Simulation summary

At the r²SCAN+rVV10 with the gap of HSE06, with independent particles level, zinc aluminum sulfide (Zn2Al2S5) (P21) shows a film's extinction coefficient k at 193 nm of 1.38 and a film's refractive index n at 193 nm of 3.15. At the r²SCAN with the gap of HSE06, with independent particles level, K2Er2B2TeO10 (P21/c) shows a film's extinction coefficient k at 193 nm of 0.29 and a film's refractive index n at 193 nm of 1.96. According to r²SCAN, with independent particles, iron cobalt silicide (Fe3Co4Si) (R-3m) has a film's extinction coefficient k at 193 nm of 1.66 and a film's refractive index n at 193 nm of 1.74.